| crystal | symmetry | functional | total magnetic moment [μB per formula unit] |
|---|---|---|---|
| tetragonal InAlP2 | P-42c | r2SCAN+rVV10 | 0.00 |